Benchmark for sillimanite (Al2SiO5)

Young's modulus. Calculations give 240 GPa with r2SCAN+rVV10 and 239 GPa with DFT-r2SCAN. Experiment gives 236 GPa (sillimanite, single crystal, isotropic average) and 235.9 GPa (sillimanite).

Longitudinal speed of sound. Calculations give 9.61 km/s with r2SCAN, from the elastic constants and 9.61 km/s with DFT-r2SCAN. Measurements give 9.6 km/s (sillimanite).

Transverse speed of sound. Calculations give 5.39 km/s with DFT-r2SCAN and 5.39 km/s with r2SCAN, from the elastic constants. Measurements give 5.353 km/s (sillimanite, single crystal, 298 K, Hill average from single-crystal elastic constants, Brillouin scattering), 5.204 km/s (sillimanite, single crystal, Reuss average of single-crystal stiffnesses, Brillouin scattering), 5.417 km/s (sillimanite, single crystal, Voigt average of single-crystal stiffnesses, Brillouin scattering) and 5.09 km/s (sillimanite).

Formation energy. Calculations give -3.243 eV/atom with SCAN, -3.025 eV/atom with SevenNet-0+D3(BJ) (machine-learned potential), -3.065 eV/atom with DFT-HSE06, -2.951 eV/atom with PBE+D4, -3.249 eV/atom with r2SCAN+rVV10, -2.971 eV/atom with SevenNet-0 (machine-learned potential), -3.202 eV/atom with DFT-r2SCAN, -2.939 eV/atom with SevenNet-l3i5 (machine-learned potential), -2.943 eV/atom with DFT-PBE, -3.036 eV/atom with DFT-PBEsol, -3.156 eV/atom with MACE-MPA-0+D3(BJ) (machine-learned potential) and -3.102 eV/atom with MACE-MPA-0 (machine-learned potential). Measurements give -623.7 kcal/mol, or -3.381 eV/atom (formation enthalpy, sillimanite, 298 K), -619.8 kcal/mol, or -3.36 eV/atom (formation enthalpy, sillimanite, 298 K), -2586.1 kJ/mol, or -3.3504 eV/atom (formation enthalpy, sillimanite, 298.15 K) and -2586.7 kJ/mol, or -3.3511 eV/atom (formation enthalpy, sillimanite, 298 K).

Heat capacity at 300 K. Calculations give 124 J/(K mol Al2SiO5) with r2SCAN, quasi-harmonic to first order, at constant pressure, with the electrons' part, if any. In the lab it is 124.53 J/(mol K) (heat capacity, sillimanite, 298.15 K).

Shear modulus. Calculations give 94 GPa with DFT-r2SCAN and 94 GPa with r2SCAN+rVV10. In the lab it is 95.1 GPa (sillimanite, single crystal, Voigt average from single-crystal constants, Brillouin scattering).